Simulation summary

DFT (r2SCAN) run on Heusler GaVRu2 finished: mean phonon frequency (Ru) = 193 cm-1, mean phonon frequency (V) = 222 cm-1, mean phonon frequency (Ga) = 202 cm-1
DFT (r2SCAN) run on LiHoW2O8 [P2/c] (remark: 4f levels left out) finished: gap slope with pressure = -0.7 meV/GPa, calculated gap slope with log volume = 0.05 eV, calculated least direct gap slope with log volume = -0.04 eV, hydrostatic bulk modulus = 83.4 GPa